First-principles data

- α-quartz SiO2 (P3221): MACE-MPA-0 (machine-learned potential) unit cell volume (Z = 3) 120.4 Å³, volume per atom 13.37 Å³
- trigonal Mg₃Pb₃Se₂Te₄ (P3m1): HSE06 conventional cell volume (12 atoms) 437.6 Å³
- trigonal Al₃In₃NP₅ (P3m1): LDA volume of the conventional unit cell (12 atoms) 248.7 Å³, volume per atom 20.73 Å³
- DyZnAsO (R-3m): r²SCANh volume of the unit cell (hexagonal axes) 414.0 Å³, number of atoms in the cell 24